Computed values

Calculations on NiPtTa$_{2}$Si$_{2}$ (P2$_{1}$/m) with MACE-MPA-0 (machine-learned potential) yield a cell volume V (Z = 2) of 171.0 Å³ and a volume per atom of 14.25 Å³.
Calculations on Pd$_{2}$W$_{3}$ (I4/mmm) with EAM (force field) yield a cell volume V of 169.4 Å³ and a number of atoms in the cell of 10.
Calculations on calcium cobalt copper oxide (Ca2CoCuO4) (Cmmm, no. 65) with PET-OMat-S (machine-learned potential) yield a cell volume V of 198.0 Å³ and a number of formula units Z of 2.
With r2SCAN, we obtain for BiLi$_{2}$Cs (Pmmn) a cell volume V (8 atoms) of 270.3 Å³.